With r2SCAN+rVV10, we obtain for Y6CoTe5 (space group No. 12) a density of states at the Fermi energy including spin-orbit interaction of 0.21 per eV per atom.
With r2SCAN, we obtain for NaBaIrF6 (space group No. 149) a n(Ba 5p) per atom summed over filled states of 5.9, a normalized first moment of the occupied Ba 5p projected density of states about the VBM of -11.89 eV, a n(Ir 5d) per atom summed over filled states of 7.0, a normalized first moment of the occupied Ir 5d projected density of states about the VBM of -1.73 eV, a n(F 2p) per atom summed over filled states of 5.7 and a normalized first moment of the occupied F 2p projected density of states about the VBM of -4.92 eV.